Simulation summary

rhombohedral V8Ga [R-3], (3-1-21) face by r²SCAN -> specific surface energy 2.45 J m-2
double perovskite Ca2AlTaO6 by r2SCAN with the gap of HSE06, with independent particles -> largest principal value of the long-wavelength refractive index n_∞ 1.97, Wemple–DiDomenico oscillator energy 9.9 eV